Crystal & Symmetry & Case & Method & Remark & Result \\
\hline
amorphous B60Si21Na19 oxide & - & - & r2SCAN with HSE06's shift & a learned potential made the glass & calculated Tauc gap energy ET 7.031 eV; real part of the refractive index at 633 nm 1.471 \\
rhombohedral Y₆TeO₁₂ & R3̄ & Cl at the O position (Cl_O), at (0.04, 0.18, 0.89), Wyckoff 18f & r2SCAN with HSE06 band edges & - & free-to-bound emission linewidth at room temperature (hole capture in charge state -1) 0.66 eV \\
hexagonal Mg₂RuSn & P6₃/mmc & - & r²SCAN & - & (ρλ)_max (worst transport axis) 16.6 ×10⁻¹⁶ Ω m² \\
tetragonal Hf₄O₅N₂ & I4cm & - & r²SCAN & - & volume per atom 11.9 Å³ per atom \\
rhombohedral Cu₃Au₃Ta₂Te₈ & R3m & - & r2SCAN+rVV10 & - & net magnetic moment μ 0.00 μB per atom \\
Ti5NbCo4 & P4/mmm & - & r²SCAN & - & Im ε_inter at ħω = 0.5 eV 70; Im ε_inter at ħω = 0.75 eV 46; Im ε_inter at ħω = 1 eV 29; Im ε_inter at ħω = 1.25 eV 24; Im ε_inter at ħω = 1.5 eV 22; Im ε_inter at ħω = 2 eV 21 \\
monoclinic Ca₂LaRhO₆ & P2₁/c & - & r²SCAN & - & slope of ln(magnetic moment) vs. ln(volume) 0.10; incompressibility K 124 GPa \\
orthorhombic Sr₄RhCu₃ & Pmm2 & - & r²SCAN & - & average Bader charge of Sr 1.23 e; average Bader charge of Rh -1.63 e; average Bader charge of Cu -1.10 e \\
orthorhombic Ba₂MnNbO₆ & Pnma & - & r2SCAN+U shifted to the HSE06 gap & - & static index of refraction (electronic only) 2.22; high-frequency dielectric constant ε∞ 4.93; index of refraction n for 589 nm light 2.33; Δn (long-wavelength limit) 0.028; birefringence (λ = 589 nm) 0.039; Vd 12 \\
tetragonal CsNa₂TaSe₄ & I4̄2m & keeping the CsNa₂VSe₄ lattice & DD-PBE0 & - & calculated lowest direct bandgap 3.399 eV \\
rhombohedral LaMg₂Pd₂Sn₂ & R3̄m & - & r²SCAN & - & bare Drude plasma energy 4.42 eV; lowest unscreened intraband plasma energy over electric-field directions 3.77 eV; lowest plasmon energy 13.07 eV; solar absorptance at zero transmittance 46 %; luminous transmittance of a 10 nm thick film 38 %; energy width ΔE of the hyperbolic window 0.00 eV \\
rhombohedral ordered Mg₀.₅Cd₀.₅Se & R3m & Cd vacancy (V_Cd) & r2SCAN+rVV10 with HSE06 band edges & - & ZPL position for electron capture by a center of charge -1 0.81 eV; E_rel (e⁻ capture at q = -1) 0.51 eV; mean energy of the phonons coupled to electron capture by a center of charge -1 28 meV; lower-bound Huang-Rhys factor for capture of an electron by the defect with charge -1 18.0; configuration-coordinate crossing-point barrier for electron capture by the -1 charge state 0.04 eV \\
HoAgS2 & P43212 & - & r2SCANh & - & εs 17.5 \\
trigonal Ta₃SeBr₄Cl₃ & P3m1 & - & r2SCAN+rVV10 & - & volume per atom 24.5 Å³ per atom \\
orthorhombic ZnTeMoO₆ & P2₁2₁2 & isolated sheet, 1-layer & r2SCAN+D3(BJ) & - & energy of cleavage 0.54 J m⁻² \\
monolayer ZrS2 on ZrSiTe & - & - & r2SCAN+rVV10 with HSE06 band edges & this method failed a lab check: a barrier's change between two contacts, against spectra & n-type Schottky barrier 0.282 eV; p-type Schottky barrier 1.704 eV \\
Cr2AsN & Pmmn & - & r²SCAN & - & maximum spin moment within an atomic sphere 2.29 Bohr magnetons; energy by which the best altermagnetic configuration is favored over the best non-altermagnetic one -179 meV per magnetic atom \\
hexagonal InGaSSe & P6₃mc & strained +0.75% in shear between [11̄00] and [0001] & MACE-MPA-0+D3(BJ) (machine-learned potential) & - & min. optical phonon freq. at Γ (imag. as negative) 20.29 1/cm \\
cubic Cs₂KIrH₆ & Fm3̄m & - & PBEsol & - & volume per atom 16.6 Å³ per atom \\
trigonal AgMgAlF₆ & P3̄1c & (101̄0) face, terminated by Mg (out of MgAl), with 2 F, 2 F, Al (out of MgAl) and 2 F beneath & r²SCAN & - & unoccupied surface-state depth (Ec − Ess) 0.27 eV; isotropic part of the surface stress tensor (positive for tension) -0.2 N/m \\
orthorhombic Ba₂H₃F & Pmc2₁ & - & r²SCAN & - & effective electron mass in the a direction 0.86 mₑ; me* along c 0.92 mₑ; electron effective mass along [010] 1.4 mₑ \\
Au2AsP2 & C2/m & - & r²SCAN & - & bulk modulus 89 GPa \\
LaOBr(001) deposited on Nb(110) & - & - & r2SCAN+rVV10 & this method missed its lab check & out-of-plane static εr of the film 11.1 \\
orthorhombic LiSr₂PtN₂ & Pmmm & - & r²SCAN & - & ε1 at 633 nm 3.9; imaginary part of the relative permittivity at 633 nm 2.5 \\